Computed values

Compound & Functional & Remark & Electron barrier [eV] & Hole barrier [eV] \\
\hline
MoGe2(001) contact to BaCO3(001) & r2SCAN+rVV10 with HSE06 band edges & this method failed a lab check: a barrier's change between two metals on one substrate & 1.68 & 4.59 \\